Computed values

compound  space group  theory  result
Hf$_3$TaPt$_8$  Immm, #71  DFT-r2SCAN  conventional cell volume (Z = 2) 405.7 Å³; volume per atom 16.91 Å³
Ba$_3$Zr$_2$PbO$_9$  P$\bar{3}$m1, #164  DFT-r2SCAN  cell volume V 226.9 Å³; number of atoms in the cell 15; volume per atom 15.13 Å³
LiAg$_2$CuCl$_6$  P1, #1  r²SCAN+U  cell volume 219.1 Å³; number of formula units Z 1
CaO2  Cmcm  MACE-MPA-0+D3(BJ) (machine-learned potential)  volume of the conventional unit cell (12 atoms) 170.9 Å³
TiN (titanium mononitride)  P6$_3$/mmc, #194  DFT-PBEsol  cell volume V (4 atoms) 37.20 Å³
B2 LaCd  -  DFT-r2SCAN  unit cell volume (2 atoms) 60.70 Å³
SrB$_2$C$_2$  I4/mcm, #140  DFT-r2SCAN  cell volume V 475.2 Å³; number of formula units Z 8; volume per atom 11.88 Å³
SrAl$_2$SnSi  I4mm, #107  DFT (LDA)  volume of the unit cell (10 atoms) 222.0 Å³
Fe2As  P4/nmm  DFT-PBEsol  unit-cell volume (6 atoms) 73.02 Å³; volume per atom 12.17 Å³
RbFe$_3$(CO$_3$)$_4$  C2, #5  r²SCAN+U  unit cell volume (40 atoms) 444.0 Å³
W$_4$Pd  Fmmm, #69  DFT-r2SCAN  unit cell volume 312.9 Å³; number of atoms in the cell 20
Janus SnSSe  P3m1  PBE+D3(BJ)  unit cell volume 71.76 Å³; number of atoms in the cell 3; volume per atom 23.92 Å³
Na2CoAlO4  P2/m  DFT-r2SCAN  cell volume 74.64 Å³; number of formula units Z 1
K2MnCl6  Fm-3m  r²SCAN+U  unit cell volume 915.8 Å³; number of atoms in the cell 36
Ni$_2$B (dinickel boride)  I4/mmm, #139  DFT-PBEsol  volume of the unit cell 55.47 Å³; number of formula units Z 2; volume per atom 9.245 Å³
Sc2CS  P63/mmc  DFT-HSE06  unit-cell volume 122.0 Å³; number of atoms in the cell 8
BaRhIrSn2  P4/nmm  SevenNet-0 (machine-learned potential)  unit-cell volume 242.1 Å³; number of atoms in the cell 10
TaMnPd$_6$  P4/mmm, #123  DFT (LDA)  unit cell volume 114.1 Å³; number of formula units Z 1
monoclinic zirconium dioxide  -  DFT-PBEsol  volume of the conventional unit cell (12 atoms) 139.8 Å³
Sr$_2$AuCu  P2$_1$/m, #11  PET-OMat-S (machine-learned potential)  volume of the conventional unit cell (Z = 2) 234.5 Å³
Zr$_2$Pd$_3$Si  R$\bar{3}$m, #166  PET-OMat-S (machine-learned potential)  volume of the conventional unit cell (hexagonal axes, Z = 3) 304.1 Å³
Zr3MnFe8  R3m  DFT-r2SCAN  volume of the conventional unit cell (hexagonal axes, Z = 3) 516.6 Å³; volume per atom 14.35 Å³
La2Cu2I  P63/mmc  DFT-PBE  cell volume (10 atoms) 279.5 Å³
PbNb2V2O11  R-3m  DFT-r2SCAN  cell volume V (hexagonal axes, Z = 3) 724.7 Å³; volume per atom 15.10 Å³
InGaAl2P4  Cm  GFN1-xTB (tight binding)  volume of the unit cell 363.5 Å³; number of formula units Z 2
GaP (gallium(III) phosphide)  -  PBEsol+D3  unit-cell volume 160.9 Å³; number of atoms in the cell 8; volume per atom 20.12 Å³
GeSi11  Pmm2  DFT-r2SCAN  cell volume V 243.7 Å³; number of formula units Z 1; volume per atom 20.31 Å³
Sr$_2$ScTaO$_6$  P4/mmm, #123  DFT (LDA)  conventional cell volume 127.6 Å³; number of atoms in the cell 10
CaLuAl4Ge4  P2/m  DFT-PBE  volume of the conventional unit cell 210.6 Å³; number of formula units Z 1
Ca$_2$CdO$_3$  C2/c, #15  DFT-r2SCAN  cell volume V (24 atoms) 323.5 Å³
NaMnP  P4/nmm, #129  DFT-r2SCAN  cell volume V (6 atoms) 112.3 Å³; volume per atom 18.72 Å³
Ba$_2$IrCuCd$_4$  Amm2, #38  DFT-PBEsol  unit cell volume 396.5 Å³; number of formula units Z 2; volume per atom 24.78 Å³